Simulation summary

Task: estimate the PET-MAD-S 1.6 (machine-learned potential) result for monoclinic Ge$_2$Sb$_2$Se$_2$Te$_3$ (Cm).
Answer: volume of the conventional unit cell 545.3 Å³, number of formula units Z 2 and volume per atom 30.30 Å³

Task: estimate the r2SCAN result for trigonal ordered In$_{0.5}$Al$_{0.5}$N (P3m1).
Answer: volume of the conventional unit cell (4 atoms) 51.74 Å³